EAM (force field) gives tetragonal CoPd₃Ni₄ (#139) a unit cell volume of 202.2 Å³ and a number of atoms in the cell of 16.